Simulation summary

Ca2 O7 V2 (P1̄), +2% (001) biaxial strain; PBEsol; low-frequency dielectric constant: 17.9
MnNiRhSn (F-43m); r2SCAN; heat of formation: -0.37 eV/atom
Ga6 Ir1 Ni5 (C2/m); r2SCAN; bandwidth of hyperbolic dispersion: 0.00 eV; mean imaginary dielectric constant ε₂ due to interband transitions at wavelengths of 800 to 2500 nm: 29
In1 La1 Pd1 Rh1 (P3̄m1); r2SCAN; density of electronic states at εF: 0.55 per eV per atom
Li3 Mn1 O8 P2 (C2/c); r²SCAN+U shifted to the HSE06 gap; long-wavelength index of refraction: 1.72; electronic dielectric constant: 2.96; index of refraction at 589 nm: 1.75; optical anisotropy Δn in the long-wavelength limit: 0.100; Δn(589 nm): 0.116; Abbe value: 35
BaCa2VF8 (P2/m); r²SCAN+U; Nv at 300 K: 6.1e+20 cm⁻³; valence-band separation Ev1 − Ev2 within the VBM spin channel: 0.30 eV
Ba2 Sb3 Sr3 (P6₃/mcm); r²SCAN+rVV10; theoretical bandgap energy: 0.00 eV
Ba1 Br1 N3 (P2₁/m); PBEsol; median of the energy distribution of optical transitions: 7.187 eV
Ag5 Ca2 Zn4 (Fmmm); r2SCAN; interband part of Im ε(ω) at a photon energy of 3 eV: 4.3; interband part of Im ε(ω) at a photon energy of 5 eV: 3.7
As1 Bi1 Ga1 In1 (P4̄m2); HSE06; density of states within about 0.2 eV of the Fermi energy: 0.021 states/eV per atom; Voigt–Reuss–Hill shear modulus: 26.65 GPa; Young's modulus E in the Hill approximation: 67.69 GPa; second-order elastic constant C11: 90.00 GPa; second-order elastic constant C12: 19.92 GPa; second-order elastic constant C13: 36.26 GPa
CuGa0.25B0.75S2 (I-42d), random alloy; HSE06; theoretical bandgap energy: 2.85 eV
Y3Ir2Zn (P4/mmm); r2SCAN; volume-normalized absorption cross section of a small nanosphere in water (400–700 nm): 23 μm²/μm³; volume-normalized absorption cross section of a small nanosphere in water (700–1350 nm): 4.8 μm²/μm³
rhombohedral KNbO3 (R3m); HSE06; a-axis lattice constant: 5.666 Å; unit-cell parameter c: 6.972 Å
Au3 Ge1 Mg4 (P4/mmm); PBEsol (remark: doubtful); density of states within about 0.4 eV of the Fermi energy: 0.276 states/eV per atom
melt-quenched amorphous Si-Zr-O-N (cation ratio Si:Zr = 86:14, N/(N+O) = 0.55); r²SCAN with HSE06's shift (remark: a learned potential made the glass); theoretical Tauc optical gap: 3.940 eV; index of refraction at 633 nm: 1.927
GeBi2Se4 (R-3m), at 1 GPa; HSE06; theoretical bandgap energy: 0.76 eV